Li$_2$IrPt in Imm2, wavelength: 633, thickness: 10 by r2SCAN -> chroma in the L*a*b* color space 1, planar-surface α$_s$ 40 %, visible light transmittance of a 10 nm thick film 32 %, photon-energy span of the hyperbolic band 0.98 eV
SrMg$_2$Al$_2$ in I4/mmm, wavelength: 300, thickness: 10 by PBEsol -> chroma in the L*a*b* color space 4, planar-surface α$_s$ 31 %, visible light transmittance of a film 10 nm thick 20 %, photon-energy span of the hyperbolic band 0.00 eV, 300 nm reflectivity contrast between light polarizations 6 points